Computed values

DFT-r2SCAN run on Zn3SeTe2 [C222] finished: conventional cell volume = 289.5 Å³, number of atoms in the cell = 12